Crystal; Space group; Theory; Enthalpy of formation [eV/atom]
tetragonal Cu4 Na2 O1 Se2; I4/mmm, no. 139; r2SCAN+rVV10; -0.55